formula & space group & case & method & remark & result & observed \\
\hline
SrSi2-type barium disilicide & - & +2% biaxial strain parallel to (111) & SG4 & - & lowest optical-branch frequency at the BZ center (negative for an imaginary mode) 53.17 cm⁻¹ & - \\
RbNaPtF$_{6}$ & P312 & - & DFT-PBEsol & - & lowest optical-branch frequency at the BZ center (negative for an imaginary mode) 47.45 cm⁻¹; average ε$_{∞}$ 2.078; directionally averaged long-wavelength refractive index 1.441; refractive index difference n$_{e}$ − n$_{o}$ -0.022 & - \\
In3AlP2Sb2 & Pmm2 & on the lattice of In3AlAs2Sb2 & DFT-r2SCAN & - & lowest optical-branch frequency at the BZ center (negative for an imaginary mode) 40.83 cm⁻¹ & - \\
Au2Br3Cl & Pm & at 2 GPa & r2SCAN+D3(BJ) & - & lowest optical-branch frequency at the BZ center (negative for an imaginary mode) 24.96 cm⁻¹ & - \\
rhombohedral boron nitride & - & +1% uniaxial strain parallel to [11$\bar{2}$0] & rev-vdW-DF2 & - & lowest optical-branch frequency at the BZ center (negative for an imaginary mode) 741.6 cm⁻¹; average κ$_{L}$ at 300 K 291.1 W/m·K; κ$_{L}$ (⊥ c, 300 K) 432.0 W/m·K; lattice thermal conductivity (κ$_{xx}$ + κ$_{yy}$ + κ$_{zz}$)/3 at 300 K with one isotope per element 340.2 W/m·K & unstrained BN (cubic, F-43m): thermal conductivity = 748 W/(m K) (300 K); unstrained BN (h-BN, P63/mmc): thermal conductivity = 602 W/(m K) (in the basal plane, 298 K, trilayer, uncertainty 247) \\
NaCdP & P$\bar{6}$m2 & - & PET-OMat-S (machine-learned potential) & - & lowest optical-branch frequency at the BZ center (negative for an imaginary mode) 47.26 cm⁻¹ & - \\
TiAu4 & I4/m & +2.4% biaxial strain in the (110) plane & PET-OMAD-S (machine-learned potential) & - & lowest optical-branch frequency at the BZ center (negative for an imaginary mode) 70.10 cm⁻¹ & - \\
Ba$_{4}$Y$_{3}$LuO$_{10}$ & Cm & (010) in-plane biaxial strain of -3%, no out-of-plane cell relaxation & DFT-PBEsol & - & lowest optical-branch frequency at the BZ center (negative for an imaginary mode) 78.43 cm⁻¹; average ε$_{∞}$ 4.165; directionally averaged long-wavelength refractive index 2.041 & - \\
AgC2N3 & Pnma & -3% uniaxial strain along [001] & DFT-PBEsol & - & lowest optical-branch frequency at the BZ center (negative for an imaginary mode) -29.10 cm⁻¹; average ε$_{∞}$ 3.691; directionally averaged long-wavelength refractive index 1.921 & - \\
ordered Ge$_{0.4}$Si$_{0.6}$ & Cm & - & PET-OMat-S (machine-learned potential) & - & lowest optical-branch frequency at the BZ center (negative for an imaginary mode) 79.07 cm⁻¹ & - \\
W$_{3}$Fe & Fm$\bar{3}$m & - & DFT-r2SCAN & not the ground state & lowest optical-branch frequency at the BZ center (negative for an imaginary mode) 153.3 cm⁻¹ & - \\
chalcopyrite copper gallium telluride & - & - & DFT-PBEsol & - & lowest optical-branch frequency at the BZ center (negative for an imaginary mode) 55.72 cm⁻¹ & - \\
Lu3AlC2F4 & Cm & - & PET-MAD-S 1.6 (machine-learned potential) & - & lowest optical-branch frequency at the BZ center (negative for an imaginary mode) -218.3 cm⁻¹ & - \\
cubic diamond (carbon) & - & +1.12% [001]/[110] shear strain & N12 & - & lowest optical-branch frequency at the BZ center (negative for an imaginary mode) 1280 cm⁻¹; average ε$_{∞}$ 6.493; directionally averaged long-wavelength refractive index 2.548 & unstrained C (diamond, Fd-3m): electronic permittivity = 5.7 (square of refractive index), refractive index = 2.417 (average index) \\
hexagonal molybdenum phosphide & - & -2% biaxial strain parallel to (11$\bar{2}$0) & HISS & - & lowest optical-branch frequency at the BZ center (negative for an imaginary mode) 452.5 cm⁻¹ & - \\
Ca$_{3}$W$_{2}$N$_{6}$ & I4/mmm & -1.2% biaxial strain parallel to (001) & DFT-r2SCAN & - & lowest optical-branch frequency at the BZ center (negative for an imaginary mode) 70.06 cm⁻¹ & - \\
TiGeN$_{2}$O & Cc & - & CAM-B3LYP+SOC & - & lowest optical-branch frequency at the BZ center (negative for an imaginary mode) 139.2 cm⁻¹ & - \\
NiPtCu$_{8}$ & P4/m & +0.8% biaxial strain parallel to (001) & EAM (force field) & - & lowest optical-branch frequency at the BZ center (negative for an imaginary mode) 107.6 cm⁻¹ & - \\
Co$_{3}$Cu$_{2}$Ge & Cmmm & - & DFT-PBEsol & - & lowest optical-branch frequency at the BZ center (negative for an imaginary mode) 113.5 cm⁻¹ & - \\
La4Pb3GeO4 & I4mm & - & DFT-r2SCAN & - & lowest optical-branch frequency at the BZ center (negative for an imaginary mode) 35.03 cm⁻¹ & - \\
Ga$_{2}$AlBN$_{4}$ & P$\bar{4}$2m & - & PET-OMat-S (machine-learned potential) & - & lowest optical-branch frequency at the BZ center (negative for an imaginary mode) 191.8 cm⁻¹ & - \\
TaTi$_{2}$Mo$_{5}$ & I4/mmm & - & EAM (force field) & - & lowest optical-branch frequency at the BZ center (negative for an imaginary mode) 106.6 cm⁻¹ & - \\
Ba$_{2}$SrRuO$_{6}$ & R$\bar{3}$ & - & MACE-MPA-0 (machine-learned potential) & - & lowest optical-branch frequency at the BZ center (negative for an imaginary mode) 48.29 cm⁻¹ & - \\
La$_{2}$Mo$_{4}$O$_{15}$ & P2$_{1}$/c & +0.5% biaxial strain parallel to (001) & DFT-PBEsol & - & lowest optical-branch frequency at the BZ center (negative for an imaginary mode) 37.85 cm⁻¹ & - \\
Cs$_{3}$Au$_{2}$I & Immm & -2% uniaxial strain parallel to [001] & DFT-HSE06 & - & lowest optical-branch frequency at the BZ center (negative for an imaginary mode) 26.38 cm⁻¹ & - \\
Sr2Zn2GeSn & P-6m2 & - & DFT-PBEsol & - & lowest optical-branch frequency at the BZ center (negative for an imaginary mode) 51.94 cm⁻¹ & - \\
YAgS$_{2}$ & Pmm2 & - & SevenNet-l3i5 (machine-learned potential) & - & lowest optical-branch frequency at the BZ center (negative for an imaginary mode) 14.96 cm⁻¹ & - \\
Si6CSn2Ge3 & C2 & +0.8% biaxial strain in the (001) plane & DFT-r2SCAN & - & lowest optical-branch frequency at the BZ center (negative for an imaginary mode) 81.44 cm⁻¹ & - \\
MgCdHg2Se4 & I-42m & +1.6% uniaxial strain along [100] & PET-OMAD-S+D3(BJ) (machine-learned potential) & - & lowest optical-branch frequency at the BZ center (negative for an imaginary mode) 14.44 cm⁻¹ & - \\
Ir2CuZn & P4mm & - & DFT-r2SCAN & - & lowest optical-branch frequency at the BZ center (negative for an imaginary mode) 109.7 cm⁻¹ & - \\
MnCoNiZn & F$\bar{4}$3m & - & DFT-PBEsol & - & lowest optical-branch frequency at the BZ center (negative for an imaginary mode) 218.0 cm⁻¹ & - \\
HIrS$_{2}$ & R3m & - & MACE-MPA-0 (machine-learned potential) & doubtful: it relaxed to a cell whose proportions differ from the given one's by over 8% & lowest optical-branch frequency at the BZ center (negative for an imaginary mode) 259.5 cm⁻¹ & - \\